When PtNiCuAl3 in P3m1 is calculated with vdW-DF-C09, the volume of the unit cell is 79.34 Å³, the number of formula units Z is 1 and the volume per atom is 13.22 Å³.